DFT results

Formula; Symmetry; Theory; Remark; Result
monoclinic Ni₃TiTe₅; P2₁/m, monoclinic; r2SCAN+rVV10; -; "cell volume 419.8 Å³; number of atoms in the cell 18"
Y2Ge3Te6; C2/m; r2SCAN+rVV10; -; volume of the unit cell (Z = 2) 676.7 Å³
hexagonal YNi₂Al₃; P6/mmm, hexagonal; r2SCAN+rVV10; -; "unit cell volume 93.42 Å³; number of atoms in the cell 6"
tetragonal ScNi₂B₂C; I4/mmm, tetragonal; DFT-r2SCAN; -; volume of the conventional unit cell (Z = 2) 120.0 Å³
wurtzite-derived Zn₂SbN₃; -; DFT-PBE; -; volume of the conventional unit cell (24 atoms) 320.2 Å³
zinc blende SrO; -; DFT (LDA); -; "conventional cell volume 164.2 Å³; number of formula units Z 4; volume per atom 20.52 Å³"
La3AuZn3; Imm2; DFT-r2SCAN; -; conventional cell volume (14 atoms) 355.6 Å³
Pb4Zn4Se2Te3S3; Pm; PET-OMAD-S (machine-learned potential); doubtful: the cells may differ in a second way, such as a distortion that only some of them made, so their differences needn't come from the stated change; "volume of the conventional unit cell 419.3 Å³; number of formula units Z 1; volume per atom 26.21 Å³"
trigonal CdMgZn₄Se₆; P3m1, trigonal; SevenNet-0 (machine-learned potential); -; "unit cell volume 302.5 Å³; number of atoms in the cell 12"
monoclinic Ba₄Au₂Zn; Cm, monoclinic; DFT-r2SCAN; -; "volume of the conventional unit cell 1098 Å³; number of formula units Z 4"
β-Li₃PO₄; -; DFT-r2SCAN; -; "cell volume (16 atoms) 153.6 Å³; volume per atom 9.600 Å³"
tetragonal SnCdSe₂; P4/mmm, tetragonal; PET-OMAD-S (machine-learned potential); -; "unit cell volume (4 atoms) 96.54 Å³; volume per atom 24.13 Å³"
triclinic C₁₀H₁₀O₄; P1̄, triclinic; r2SCAN+rVV10; -; "volume of the conventional unit cell 430.6 Å³; number of formula units Z 2"
cubic FeRh₃Al₄; Im3̄m, cubic; DFT-r2SCAN; -; "volume of the unit cell 204.6 Å³; number of formula units Z 2"
trigonal MnPdPtO₆; P312, trigonal; rev-vdW-DF2; -; "volume of the conventional unit cell (Z = 1) 102.1 Å³; volume per atom 11.34 Å³"
cubic NaLaAuAs; F4̄3m, cubic; PET-OMat-S (machine-learned potential); -; unit cell volume (Z = 4) 392.2 Å³
Hf3PtAl3Si2; P-62m; MACE-MPA-0 (machine-learned potential); -; "unit cell volume 151.4 Å³; number of atoms in the cell 9"
orthorhombic LiMnP; Fddd, orthorhombic; r2SCAN+rVV10; -; volume of the conventional unit cell (Z = 16) 764.6 Å³
rhombohedral ordered Hg₀.₂₅Zn₀.₇₅S; R3m, rhombohedral; DFT-r2SCAN; -; cell volume V (hexagonal axes, 24 atoms) 504.7 Å³
monoclinic K₃GaO₃; C2/m, monoclinic; r2SCAN+rVV10; -; unit cell volume (Z = 4) 485.5 Å³
trigonal ordered Cd₀.₅Zn₀.₅Te; P3m1, trigonal; DFT-PBEsol; -; "conventional cell volume 372.8 Å³; number of atoms in the cell 12"
monoclinic VP₂O₇; P2₁/c, monoclinic; DFT-PBEsol; -; "unit cell volume 523.7 Å³; number of formula units Z 4"
hexagonal LuRu₃B₂; P6/mmm, hexagonal; PET-OMat-S (machine-learned potential); -; "unit cell volume 78.07 Å³; number of formula units Z 1"
tetragonal HgCd₂SeTe₂; I4̄m2, tetragonal; MACE-MPA-0 (machine-learned potential); -; "unit-cell volume 414.8 Å³; number of atoms in the cell 12"
cubic MoMn₃Te₄; P4̄3m, cubic; MACE-MPA-0 (machine-learned potential); -; "cell volume V 220.6 Å³; number of formula units Z 1"
B1 NbC; -; DFT-r2SCAN; -; conventional cell volume (Z = 4) 89.98 Å³
In3P2As; C2221; PBEsol+D3; -; "volume of the conventional unit cell 631.0 Å³; number of atoms in the cell 24; volume per atom 26.29 Å³"
hexagonal IrCo₃; P6̄m2, hexagonal; MACE-MPA-0 (machine-learned potential); not the ground state; unit-cell volume (Z = 1) 48.42 Å³
orthorhombic Y₃Mn₈C₆; Fmmm, orthorhombic; DFT-PBE; -; "cell volume V 757.5 Å³; number of formula units Z 4"
monoclinic Y₂TaNbO₈; C2, monoclinic; MACE-MPA-0+D3(BJ) (machine-learned potential); -; "volume of the unit cell 300.0 Å³; number of formula units Z 2; volume per atom 12.50 Å³"
trigonal TaMn₃Ge₂C₂; P3m1, trigonal; SevenNet-l3i5 (machine-learned potential); -; "unit cell volume (8 atoms) 95.59 Å³; volume per atom 11.95 Å³"
orthorhombic Au₂SnSb; Pmc2₁, orthorhombic; DFT-PBEsol; -; "volume of the unit cell (8 atoms) 174.1 Å³; volume per atom 21.76 Å³"